DFT results

We ran rev-vdW-DF2 on ZnAl2SnO6 [P-3m1, no. 164] and found that its unit-cell volume is 113.7 Å³ and its number of formula units Z is 1. We ran r²SCAN on SRO (SrRuO3) [Cmcm, no. 63] and found that its unit cell volume is 240.8 Å³, its number of atoms in the cell is 20 and its volume per atom is 12.04 Å³. We ran DFT-LDA on Na3ScIn2S6 [C2/m] and found that its conventional cell volume (Z = 2) is 476.8 Å³ and its volume per atom is 19.87 Å³. When strontium orthogermanate (Sr2GeO4) [P21/c, no. 14] is calculated with r²SCAN, the unit cell volume is 417.2 Å³, the number of formula units Z is 4 and the volume per atom is 14.90 Å³. We ran r²SCAN on nickel metavanadate (NiV2O6) [P21/c, no. 14] and found that its conventional cell volume is 176.4 Å³ and its number of atoms in the cell is 18. When GeSi5N8 [I-4] is calculated with GFN1-xTB (tight binding), the unit-cell volume (28 atoms) is 298.2 Å³. We ran PBE0 on CdHg3Te4 [Pmm2, no. 25] and found that its unit cell volume is 281.6 Å³, its number of formula units Z is 1 and its volume per atom is 35.20 Å³. When CaCdIn10 [P6/mmm] is calculated with r²SCAN, the unit-cell volume is 344.0 Å³ and the number of atoms in the cell is 12. When Pb4Sn2Se5Te [P3m1, no. 156] is calculated with optB88-vdW, the conventional cell volume is 370.9 Å³ and the number of formula units Z is 1. When K2Rb2SSe [P4mm] is calculated with MS2, the unit cell volume is 217.3 Å³ and the number of formula units Z is 1. We ran r²SCAN on CsCr6Te8 [P-3] and found that its unit-cell volume is 410.2 Å³ and its number of atoms in the cell is 15. We ran PET-OMAD-S+D3(BJ) (machine-learned potential) on NaAg3Li4S4 [P-43m] and found that its conventional cell volume (Z = 1) is 200.3 Å³ and its volume per atom is 16.69 Å³.